DFT results

cubic Li₂AgSn (F4̄3m) was studied in PET-MAD-S 1.6 (machine-learned potential), where its volume of the conventional unit cell equals 279.6 Å³ and its number of formula units Z equals 4.